When the Ba_{Au} defect in La3Au3Bi4 (I-43d) is calculated with HSE06, the transition level ε(+/0) measured from the VBM is 0.77 eV and the transition level ε(+/0) measured down from the CBM is 0.00 eV.

We ran r2SCAN on MgRhBi (F-43m) and found that its mean ε2 over 800–2500 nm (interband only, no Drude term) is 20.

We ran r2SCAN on a Sr gate electrode on a-SiO2 (remark: a learned potential made the glass) and found that its effective workfunction Φ_eff is 2.78 eV and its separated-electrode WF is 2.56 eV.

When ErRuGe (Pnma) is calculated with r2SCAN (remark: metallic, and in good metals electrons carry most of the heat), the B/G ratio is 2.63, the speed of longitudinal sound waves is 4.48 km/s, the S-wave velocity VS is 2.25 km/s, the average acoustic velocity is 2.53 km/s, the θD is 286 K and the minimum lattice contribution to the thermal conductivity is 0.72 W m⁻¹ K⁻¹.

When MnPtCu2 (I-4m2) is calculated with r2SCAN, the shortest Mn–Cu distance is 2.64 Å, the shortest Mn–Pt distance is 2.64 Å and the shortest Pt–Cu distance is 2.64 Å.

We ran r2SCAN on VRhAs (Pnma) (remark: without LO-TO splitting) and found that its maximum zone-center phonon frequency (no LO-TO splitting) is 300 cm^-1.

We ran r²SCAN+SOC on MnH12TeO9 (R3) (at 3 GPa) and found that its largest single-site spin moment (m_max) is 4.595 μB and its maximum absolute site-resolved orbital moment m_orb is 0.001 μB.

When the Vac_{Ca} defect in Ca6SnO8 (Fm-3m) is calculated with r²SCAN with HSE06 band edges (remark: further charges may be stable), the emission linewidth at 300 K for electron capture by the -1 charge state is 0.57 eV.

When NaLi2MnO4 (Pmn21) is calculated with r²SCAN+U, the spontaneous magnetization is 0.26 T.

We ran MS-PBEl on VNi2 (I4/mmm) and found that its density of states within about 0.2 eV of the Fermi energy is 0.580 states/eV per atom and its Fermi velocity averaged over the Fermi surface is 2.918 10⁵ m/s.

We ran r2SCAN on Rb2CuAuF8 (Immm) and found that its mean atomic volume is 16 Å³/atom.

When Ca2PtAl4Ge2 (I4/mmm) is calculated with r2SCAN, the plasma energy is 1.54 eV, the rms electron group velocity at EF is 2.99 ×10⁵ m/s, the product of resistivity and mean free path is 81.1 ×10⁻¹⁶ Ω m², the minimum unscreened plasma frequency is 1.02 eV, the largest intraband plasma frequency is 1.75 eV and the ρ × λ (best axis) is 67.2 ×10⁻¹⁶ Ω m².

We ran HSE06 on valence-band holes in NaDySe2 (R-3m) and found that its thermoelectric power at 600 K and a carrier density of 1e+18 cm⁻³ is 659 uV/K, its thermoelectric power at 600 K and a carrier density of 1e+19 cm⁻³ is 461 uV/K, its thermoelectric power at 600 K and a carrier density of 1e+20 cm⁻³ is 272 uV/K and its thermoelectric power at 600 K and a carrier density of 1e+21 cm⁻³ is 118 uV/K.

When CaInSnBi (Pmmm) is calculated with r²SCAN+rVV10, the bulk elastic modulus is 46 GPa.

We ran WC on ordered In0.5Ga0.5P0.25Sb0.75 (P3m1) (-1.6% uniaxial strain along [0001]) and found that its calculated energy gap is 0.0 eV.

When LaAu2In4 (Pnma) is calculated with r2SCAN, the bare intraband plasma frequency ħω_p is 3.21 eV, the minimum unscreened plasma energy over polarizations is 2.62 eV, the lowest plasmon excitation energy is 11.72 eV, the quasi-static Q_LSPR (−ε1/ε2) at 633 nm is 0.17, the opaque-surface solar absorptance α_sol is 36 % and the VLT (10 nm film) is 16 %.